Compound; Symmetry; Case; Functional; Result
H as an interstitial at the interface of GaP on Si(001); -; 1.69×10¹⁴ per cm²; HSE06 hybrid DFT; "interfacial segregation energy (Si bulk reference) -0.07 eV; bulk-to-interface segregation energy ΔE_seg (GaP bulk reference) -0.34 eV; E(impurity in GaP) − E(impurity in Si) 0.27 eV"
K₃Zn₂PtO₆; C2/m; -; HSE06 hybrid DFT; theoretical band-gap energy 0.00 eV